We ran r²SCAN+rVV10 shifted to the HSE06 gap on C40H24S2 (P-1, No. 2) and found that its computed absorption onset relative to the band gap is 0.00 eV, its direct absorption onset at α = 10 μm⁻¹ is 1.28 eV and its ideal PCE at 0.5 μm absorber thickness (direct transitions only) is 29.8 %. When RbKCrS3 (C2/c) is calculated with r²SCAN+rVV10 shifted to the HSE06 gap, the computed absorption onset relative to the band gap is 0.09 eV, the direct absorption onset at α = 10 μm⁻¹ is 1.99 eV, the α at 589 nm (direct transitions only) is 11 per μm and the ideal PCE at 0.5 μm absorber thickness (direct transitions only) is 28.9 %. We ran r²SCAN+rVV10 shifted to the HSE06 gap on Sr3SbAs (Pmmn, No. 59) and found that its computed absorption onset relative to the band gap is 0.15 eV, its direct absorption onset at α = 10 μm⁻¹ is 2.16 eV, its α at 589 nm (direct transitions only) is 6.7 per μm and its ideal PCE at 0.5 μm absorber thickness (direct transitions only) is 26.6 %. When Rh2S2IBr (Cm) is calculated with r²SCAN+rVV10 shifted to the HSE06 gap, the computed absorption onset relative to the band gap is 0.21 eV, the direct absorption onset at α = 10 μm⁻¹ is 2.16 eV, the α at 589 nm (direct transitions only) is 7.7 per μm and the ideal PCE at 0.5 μm absorber thickness (direct transitions only) is 25.3 %.